{"compound": "lanthanum zinc silicide LaZn2Si2", "space_group": "I4/mmm", "method": "r2SCAN", "volume-specific absorption cross-section σ_abs/V of a small sphere in H₂O (400–700 nm) [μm²/μm³]": 13, "volume-specific absorption cross-section σ_abs/V of a small sphere in H₂O (700–1350 nm) [μm²/μm³]": 4.4}